Simulation summary

DFT (PBEsol) run on B2NP (space group R3m) finished: volume of the conventional unit cell (hexagonal axes) = 104.5 Å³, number of atoms in the cell = 12
BEEF-vdW run on calciotantite (Ta4CaO11) finished: volume of the conventional unit cell (Z = 2) = 424.0 Å³
DFT (LDA) run on C2H6Zn (space group P21/c) finished: volume of the conventional unit cell = 149.3 Å³, number of formula units Z = 2, volume per atom = 8.293 Å³
DFT (r2SCAN) run on WCsB3O8 (space group P1) finished: volume of the conventional unit cell = 201.6 Å³, number of formula units Z = 1
optB86b-vdW run on NbTi2CN2 (space group I4/mmm) finished: volume of the conventional unit cell (Z = 2) = 121.2 Å³
SOGGA run on Al3Ni2Ru (space group P4/mmm) finished: volume of the conventional unit cell (Z = 1) = 73.33 Å³
MACE-MPA-0 (machine-learned potential) run on GaIn2N3 (space group Cm) finished: volume of the conventional unit cell = 349.1 Å³, number of formula units Z = 4
r2SCAN+U run on Y4NiMn3O12 (space group P-1) finished: volume of the conventional unit cell = 221.8 Å³, number of atoms in the cell = 20
DFT (LDA) run on CuO (space group P42/mmc) finished: volume of the conventional unit cell (4 atoms) = 41.03 Å³
DFT (r2SCAN) run on LiMnGa2O4(OH)6 (space group P31m) finished: volume of the conventional unit cell (Z = 1) = 215.8 Å³
DFT (r2SCAN) run on Cr5C2Se (space group P21) finished: volume of the conventional unit cell = 821.1 Å³, number of atoms in the cell = 64
MACE-MPA-0 (machine-learned potential) run on SrCoRuGe2 (space group I-4m2) finished: volume of the conventional unit cell (10 atoms) = 189.7 Å³
r2SCAN+SOC run on IrTi (space group Cmcm) finished: volume of the conventional unit cell (16 atoms) = 237.6 Å³
WC run on ZnCaBa (space group C2/m) (remark: doubtful: it relaxed to a cell whose proportions differ from the given one's by over 8%) finished: volume of the conventional unit cell = 424.8 Å³, number of formula units Z = 4
DFT (PBEsol) run on WHf3C4 (space group Pm-3m) finished: volume of the conventional unit cell = 92.86 Å³, number of atoms in the cell = 8
DFT (r2SCAN) run on LuNbS4 (space group C2/c) finished: volume of the conventional unit cell (Z = 4) = 504.3 Å³, volume per atom = 21.01 Å³